Calculations on SrNb2S6 (C2/m) with DFT-PBEsol yield a cell volume (18 atoms) of 449.4 Å³.
Calculations on Cl5 Cs2 Tl1 (I4mm) with DFT-PBEsol yield a cell volume (16 atoms) of 570.2 Å³ and a volume per atom of 35.64 Å³.
Calculations on Mo1 S4 W1 (P3̄m1) with rev-vdW-DF2 yield a cell volume of 217.2 Å³ and a number of formula units Z of 2.
With DFT-r2SCAN, we obtain for Ag1 In2 O4 (Fd3̄m) a cell volume of 782.9 Å³ and a number of formula units Z of 8.
Calculations on Li1 Pd1 Sb1 (F4̄3m) with r²SCAN+rVV10 yield a cell volume (12 atoms) of 229.6 Å³ and a volume per atom of 19.13 Å³.
Calculations on Cd1 Se4 Zn3 (P4̄3m) with DFT-PBEsol yield a cell volume (8 atoms) of 189.2 Å³.
With r²SCAN+rVV10, we obtain for Cl3 Cs1 Zr1 (P6₃/mmc) a cell volume (Z = 2) of 282.8 Å³.
With DFT-PBEsol, we obtain for CsTmO2 (R-3m) a cell volume (hexagonal axes) of 210.3 Å³ and a number of atoms in the cell of 12.
With PBEsol+D3(BJ), we obtain for Ga1 S3 Sb3 Se3 (R3) a cell volume (hexagonal axes, Z = 3) of 726.8 Å³.
Calculations on Al1 As4 Ga5 P2 (C2/m) with DFT-r2SCAN yield a cell volume of 435.4 Å³, a number of atoms in the cell of 24 and a volume per atom of 18.14 Å³.
With PET-OMAD-S (machine-learned potential), we obtain for NaLiB2C2 (Pmm2) a cell volume (6 atoms) of 51.82 Å³.
With rev-vdW-DF2, we obtain for Cu2 S3 Sn1 (Cc) a cell volume (Z = 4) of 486.2 Å³.
With r²SCAN+rVV10, we obtain for In1 Na1 Sb4 (F222) a cell volume (Z = 4) of 823.4 Å³ and a volume per atom of 34.31 Å³.
With DFT-r2SCAN, we obtain for La3Au4Al4 (Immm) a cell volume of 479.2 Å³ and a number of formula units Z of 2.
Calculations on Mg1 Pd3 Pt6 (P2₁/m) with DFT-r2SCAN yield a cell volume of 302.6 Å³, a number of formula units Z of 2 and a volume per atom of 15.13 Å³.
Calculations on In1 Pd2 Zn1 (P4/mmm) with rMS-RPBEl yield a cell volume (4 atoms) of 63.11 Å³ and a volume per atom of 15.78 Å³.
With DFT-r2SCAN, we obtain for Hf1 O2 Zr1 (P321) a cell volume (12 atoms) of 151.8 Å³.
With DFT-PBEsol, we obtain for LaPt2Zn2 (P4/mmm) a cell volume of 95.69 Å³ and a number of atoms in the cell of 5.
With DFT-r2SCAN, we obtain for Cs1 H6 K1 O10 S1 Te1 (P2₁/c) a cell volume of 1009 Å³, a number of atoms in the cell of 80 and a volume per atom of 12.61 Å³.
With r²SCAN+rVV10, we obtain for Cl6 Li1 Tl2 Y1 (R3̄) a cell volume (hexagonal axes, Z = 3) of 784.5 Å³.
With DFT-r2SCAN, we obtain for Ca2TaHfO6 (R3) a cell volume (hexagonal axes, Z = 3) of 380.1 Å³ and a volume per atom of 12.67 Å³.
Calculations on As4 Ti3 Zr1 (P3m1) with DFT-r2SCAN yield a cell volume of 144.6 Å³ and a number of formula units Z of 1.
With SevenNet-l3i5 (machine-learned potential), we obtain for ZnY2ScN (P4/mmm) a cell volume of 101.5 Å³, a number of formula units Z of 1 and a volume per atom of 20.29 Å³.
With r²SCAN+U, we obtain for Mg1 Mn1 O4 V1 (C222₁) a cell volume (56 atoms) of 609.8 Å³ and a volume per atom of 10.89 Å³.